DFT results

formula & symmetry & theory & result \\
\hline
Mg₃Cu₄Al₂ & C2/m & DFT (r2SCAN) & energy above hull (E_hull) 103 meV atom⁻¹; cohesive energy 3.23 eV per atom; DOS(EF) 0.26 per eV per atom; bare linear specific-heat coefficient γb 5.49 mJ/(mol K²); calculated density 4.36 g/cc \\
Na₃Cr₂VTe₆ & C2/m & r2SCAN+rVV10 & energy above hull (E_hull) 13 meV atom⁻¹; cohesive energy 3.32 eV per atom; DOS(EF) 0.31 per eV per atom; bare linear specific-heat coefficient γb 8.9 mJ/(mol K²); calculated density 5.28 g/cc; energy of formation including the spin-orbit interaction -0.745 eV per atom \\